Simulation summary

Crystal & Space group & Case & Theory & Remark & Result & measured \\
\hline
LiSGaF (LiSrGaF6) & P-31c & - & DFT-r2SCAN & - & E_f -3.44 eV/atom & - \\
NiCuAl & Cmcm & -1.2% biaxial strain in the (010) plane & DFT-r2SCAN & - & lowest Γ-point phonon frequency excluding acoustic modes (imaginary reported as negative) 85.11 1/cm & - \\
Sr2ScBiO6 & R-3 & on the lattice of Ba2ScBiO6 & MACE-MPA-0+D3(BJ) (machine-learned potential) & - & lowest Γ-point phonon frequency excluding acoustic modes (imaginary reported as negative) -40.11 1/cm & - \\
V4O7F5 & P1 & - & r2SCAN+U & - & average electron effective mass 2.90 mₑ & - \\
MgTe(10-10) [P63mc]/HfO2(100) [Pca21] stack & - & - & r2SCAN+rVV10 & - & W_sep 0.73 J/m2; shortest interatomic distance across the interface 2.01 Å; interface dipole (ID) 0.77 eV & - \\
ZrGeO4 (zirconium orthogermanate) & I41/a & - & PET-OMAD-S (machine-learned potential) & - & Hill shear modulus 89.71 GPa; polycrystalline Young's modulus (Hill) 236.6 GPa; c11 396.5 GPa; c12 171.1 GPa; c13 133.0 GPa; c33 314.7 GPa & - \\
CuNbO3 & P-1 & - & DFT-r2SCAN & - & energy above the convex hull 82 meV/atom; atomization energy per atom 5.86 eV/atom; D_calc 5.45 g cm⁻³ & - \\
elpasolite Cs2NaBiF6 & Fm-3m & - & DFT-r2SCAN & - & energy above the convex hull 0.0 meV/atom; atomization energy per atom 3.86 eV/atom; D_calc 5.30 g cm⁻³; E_form (SOC) -2.804 eV/atom & - \\
ScInN2 & P-3m1 & - & AK13 & - & theoretical minimum vertical band gap 1.761 eV & - \\
Ba2BiSbO6(10-14) [R-3]/InGaSb2(112) [P-4m2] [zincblende (110)] stack & - & - & r2SCAN+rVV10 & - & W_sep 0.97 J/m2; shortest interatomic distance across the interface 1.85 Å; interface dipole (ID) -0.46 eV & - \\
Cu3ScS3 & R-3 & - & DFT-HSE06 & - & Δn at 193 nm (HSE06 bands) 0.152; n(193 nm, HSE06) 2.20 & - \\
zircon-type ScAsO4 & I41/amd & - & DFT-HSE06 & - & theoretical energy gap 6.00 eV & - \\
Sc4AlC2S & P-6m2 & - & DFT-r2SCAN & - & L* (CIELAB colour) 69; a* coordinate in CIELAB color space 0.00; yellowness (b*) 5; CIE 1976 a,b chroma 5 & - \\
TiVSi & P4/nmm & - & DFT (LDA) & - & theoretical energy gap 0.00 eV & - \\
V2O5 (divanadium pentoxide) & Cmcm & - & DFT-HSE06 & - & high-frequency dielectric constant 3.93; refraction index 1.98; birefringence 0.468; reflectance R (hν < E_g) 0.109; clamped-ion polarisability 11.5 Å³ per formula unit & V2O5 (Pmmn): electronic permittivity 4, refractive index 2.42 \\
NiV2O4(SeO3)2 & P-1 & - & r2SCAN+U & - & mean atomic spin moment of nickel including its induced spin density 2 μB & - \\
ZrTiSbP & P63mc & - & DFT-r2SCAN & - & wavelength of the reflectance dip 500 nm; reflectance at the dip 45 % & - \\
C30H22N2S6 & P-1 & - & r2SCAN+rVV10 & - & average atomic basin volume of carbon from Bader analysis 9.9 Å3; average atomic basin volume of hydrogen from Bader analysis 6.3 Å3; average atomic basin volume of nitrogen from Bader analysis 10.4 Å3; average atomic basin volume of sulfur from Bader analysis 27.1 Å3 & - \\
Ba2CaSbBr2Cl & P4/mmm & - & DFT-r2SCAN & - & theoretical minimum vertical band gap 1.284 eV & - \\
Co2As2O7 (cobalt(II) pyroarsenate) & P-1 & - & DFT-HSE06 & - & maximum absolute site-projected moment within Co spheres 2.64 μB & - \\
Ce3MnBi5 & P63/mcm & - & r2SCAN+rVV10 & - & E_F-referenced center of mass of the occupied Bi 6s partial DOS -10.76 eV; electron occupation of the 6p subshell per bismuth atom 3.5; E_F-referenced center of mass of the occupied Bi 6p partial DOS -2.34 eV & - \\
Ca2Rh4AgSb3 & P-4m2 & - & DFT-r2SCAN & - & average atomic basin volume of calcium from Bader analysis 14.2 Å3; average atomic basin volume of rhodium from Bader analysis 22.0 Å3; average atomic basin volume of silver from Bader analysis 19.0 Å3; average atomic basin volume of antimony from Bader analysis 23.6 Å3 & - \\
BiMgO2F & P21/m & - & DFT-r2SCAN & - & bulk modulus B 47 GPa & - \\
Ca2AgIn & Pmma & - & DFT-r2SCAN & - & C11 68.0 GPa; C12 34.3 GPa; C13 16.4 GPa; C22 49.6 GPa; C23 31.9 GPa; C33 69.8 GPa & - \\
FeInAlF6 & C2 & - & r2SCAN+U & - & average QTAIM charge of Fe 1.60 e; average QTAIM charge of In 0.99 e; average QTAIM charge of Al 2.63 e; average QTAIM charge of F -0.87 e & - \\
Ti3Nb2B6 & Cmmm & - & r2SCAN, for the best-conducting or the mean polarisation & above a zero of ε1 at 1.40 eV that is too damped to count & lowest plasmon energy for the most conductive or the average polarisation 9.57 eV & - \\
BaCaAs2O7 & P-1 & electron transport & r2SCAN+SOC & - & max. power factor/τ (T = 300 K) 2.9 ×10¹⁰ W/(m K² s); max. power factor/τ (T = 600 K) 7.9 ×10¹⁰ W/(m K² s); max. power factor/τ (T = 900 K) 14 ×10¹⁰ W/(m K² s) & - \\
PrYbS3 & Cmcm & - & DFT-r2SCAN & - & average atomic basin volume of praseodymium from Bader analysis 19.5 Å3; average atomic basin volume of ytterbium from Bader analysis 14.3 Å3; average atomic basin volume of sulfur from Bader analysis 28.1 Å3 & - \\
Ba4SSe3 & Cmmm & - & DFT-PBEsol & - & V/N 34.2 A^3/atom & - \\
Ca2GaSn2 & C2/m & - & DFT-r2SCAN & - & C11 65.0 GPa; C12 36.7 GPa; C13 18.8 GPa; C22 66.6 GPa; C23 33.5 GPa; C33 88.9 GPa & - \\
Na2Cu2TeO6 & C2/m & - & DFT-r2SCAN & - & average vibrational frequency of the sodium atoms 207 1/cm; average vibrational frequency of the copper atoms 202 1/cm; average vibrational frequency of the tellurium atoms 248 1/cm; average vibrational frequency of the oxygen atoms 444 1/cm & - \\
Ga2STe2 & Imm2 & -0.75% biaxial strain in the (100) plane & DFT-PBEsol & - & V/N 27.6 A^3/atom & - \\